Computed values

Co4Si7P (P-43m) (spin-orbit: if heavy) was studied in DFT-r2SCAN, where its r2SCAN square-wire resistivity ρ (w = 8 nm, T = 300 K, any SOC correction included) equals 24.8 micro-ohm cm.

Within DFT-r2SCAN, Ti4AlN2 (Cmcm) is found to have a r2SCAN square-wire resistivity ρ (w = 8 nm, T = 300 K, any SOC correction included) of 27.1 micro-ohm cm, a r2SCAN Drude scattering time τ of electrons at 300 K, including any SOC correction of 13.1 fs, a phonon contribution to the resistivity at 77 K from Ziman's formula with the r2SCAN functional and any spin-orbit coupling (SOC) correction of 2.95 micro-ohm cm, a plasma frequency ω_p (r²SCAN, with any spin-orbit correction) of 3.11 eV, a relative temperature coefficient of the electron-phonon resistivity, d(ln ρ)/dT, at 300 K of 0.434 % per K and a resistivity anisotropy ρ_max/ρ_min (r2SCAN, with any spin-orbit correction) of 4.77.